First-principles data

compound & symmetry & functional & real part of the dielectric constant at a wavelength of 633 nm & imaginary dielectric function ε$_{2}$(633 nm) \\
\hline
Ba2PtGa & P21/m & DFT (r2SCAN) & -2.2 & 14 \\
Au3 Ca2 Cu1 Ga4 & P$\bar{4}$m2 & DFT (r2SCAN) & -12 & 20 \\
LaInBi2 & P4/mmm & r²SCAN+rVV10 & -8.7 & 15 \\
Mg2HfAl5 & I4/mmm & DFT (r2SCAN) & -6.2 & 37 \\
Al4 Ba1 Zn9 & I4/mcm & DFT (r2SCAN) & -15 & 26 \\
MoNi4Pt3 & I4/mmm & DFT (r2SCAN) & -15 & 33 \\
Pd1 Te1 Y2 & Cmcm & r²SCAN+rVV10 & 3.2 & 9.6 \\
Co3 Ge1 & Fm$\bar{3}$m & DFT (r2SCAN) & 3.4 & 29 \\
La2 Pd9 Sr1 & R$\bar{3}$m & DFT (r2SCAN) & -2.8 & 22 \\
Be1 I5 Y4 & C2/m & r²SCAN+rVV10 & 5.3 & 4.8 \\
B2 C1 Ni2 Y1 & I4/mmm & DFT (r2SCAN) & 2.4 & 18 \\
Ca1 Ni1 Y1 & Cmcm & DFT (r2SCAN) & -5.0 & 15 \\